DFT results

Zr$_{6}$Zn$_{23}$B (zirconium zinc boride) (Fm$\bar{3}$m) by r2SCAN → bulk modulus 116 GPa
Ti6RuPd (Pm-3) by MACE-MPA-0 (machine-learned potential) → lowest optical phonon at the zone centre (negative if imaginary) 96.58 cm⁻¹
triclinic NaTiSi$_{2}$O$_{6}$, 300 K by r2SCAN+U → lattice thermal conductivity 5.8 W/(m K), isotopically pure lattice thermal conductivity 5.8 W/(m K), lattice thermal conductivity in 100 nm grains 4.4 W/(m K), lattice thermal diffusivity 2.3 mm²/s, isochoric heat capacity 2.51 MJ/(m³ K), heat capacity weighted anharmonic linewidth percent of frequency 1.7
intermetallic Y$_{3}$Pd$_{2}$In$_{3}$ (P$\bar{6}$2m), ε$_{biax}$ = -2.4% in the (0001) plane by PET-MAD-S 1.6 (machine-learned potential) → volume 23.0 Å³/atom
AgMn$_{3}$I$_{8}$ (silver manganese iodide) (C2/m) by HSE06 → computed band gap 0.00 eV
glaserite-type K$_{1.5}$Na$_{0.5}$MoO$_{4}$ (P$\bar{3}$m1) by r2SCAN → shear modulus 16.3 GPa, Young's modulus 41.8 GPa, Poisson ratio 0.28, density 3.22 g/cm³, hydrostatic bulk modulus 31.3 GPa, universal anisotropy index 1.0
intermetallic IrRhCdGa (F$\bar{4}$3m) by LDA → lowest optical phonon at the zone centre (negative if imaginary) 150.9 cm⁻¹
intermetallic CuIr$_{3}$ (Cmmm) by r2SCAN → density of states within about 0.4 eV of the Fermi level 1.268 states/eV per atom, highest zone-centre vibration of the computed cell 216.4 cm⁻¹
Eu(OH)Br (C2/m) by r2SCAN → rms displacement along one axis at 0 K (Eu) 0.041 Å, rms displacement along one axis at 0 K (O) 0.066 Å, rms displacement along one axis at 0 K (H) 0.156 Å, rms displacement along one axis at 0 K (Br) 0.052 Å
Mg30CoCrO32 (P4/mmm) by r2SCAN+U → quadrupole coupling size (Cr) 16.6 MHz, highest NQR line (Cr) 8.31 MHz
intermetallic RuNiCu$_{2}$ (R3m), (11$\bar{2}$0) surface, thickness t = 5.1 Å by r2SCAN (remark: doubtful: the cells may be in different spin or electronic states, so their differences needn't come from the stated change) → work function 4.38 eV
In2CrTiF8 (P-1), at 300 K by r2SCAN+U+rVV10 → frequency below which heat is carried in 100 nm grains (50%) 191 cm-1, frequency below which heat is carried in 100 nm grains (90%) 399 cm-1